Simulation summary

DFT-r2SCAN predicts that C2HfNb2 (R3m, rhombohedral) has a unit cell volume (hexagonal axes, Z = 3) of 203.1 Å³. DFT-r2SCAN predicts that HO5VZn2 (Pnma, orthorhombic) has a unit cell volume (Z = 8) of 776.2 Å³ and a volume per atom of 10.78 Å³. DFT-HSE06 gives AuSr2 (I4/mmm, tetragonal) a unit cell volume of 220.3 Å³, a number of formula units Z of 2 and a volume per atom of 36.72 Å³. r²SCAN+D4 predicts that AgYOS (P4/nmm) has a unit cell volume of 135.4 Å³ and a number of formula units Z of 2. DFT-PBEsol predicts that KLiNbO6Ta (F-43m, cubic) has a unit cell volume of 496.4 Å³, a number of atoms in the cell of 40 and a volume per atom of 12.41 Å³. DFT-HSE06 predicts that LiLuMo2O8 (I-4) has a unit cell volume (Z = 2) of 286.3 Å³. DFT-PBEsol gives Mg4S2SeTe (Cmmm, orthorhombic) a unit cell volume of 324.2 Å³ and a number of formula units Z of 2. r²SCAN+rVV10 gives A15 IrV3 a unit cell volume (Z = 2) of 106.8 Å³. DFT-PBEsol predicts that YFe2GeP (I4mm) has a unit cell volume of 144.1 Å³, a number of atoms in the cell of 10 and a volume per atom of 14.41 Å³. DFT-PBEsol predicts that AlInPSb (Pmm2, orthorhombic) has a unit cell volume (4 atoms) of 107.5 Å³. r²SCAN+rVV10 predicts that Ba3P2H2 (P3m1) has a unit cell volume (Z = 1) of 193.1 Å³. rVV10 gives S2Sc4Se (R-3m, rhombohedral) a unit cell volume (hexagonal axes, 21 atoms) of 422.9 Å³. PET-OMAD-S (machine-learned potential) gives N2NbY (P6_3/mmc, hexagonal) a unit cell volume (Z = 2) of 95.22 Å³. DFT-r2SCAN predicts that B3LiO5 (P2_1, monoclinic) has a unit cell volume of 130.7 Å³, a number of atoms in the cell of 18 and a volume per atom of 7.260 Å³. r²SCAN+rVV10 predicts that As2CaSr2 (Ibam, orthorhombic) has a unit cell volume of 635.6 Å³ and a number of atoms in the cell of 20. DFT-r2SCAN predicts that AgAlCl6Ni (R3, rhombohedral) has a unit cell volume (hexagonal axes, Z = 3) of 611.3 Å³ and a volume per atom of 22.64 Å³.